Computed values

| Crystal | Symmetry | Method | Conventional cell volume [Å³] | Number of formula units Z |
|---|---|---|---|---|
| tetragonal TaIrAl | I4mm, #107 | SOGGA | 89.83 | 2 |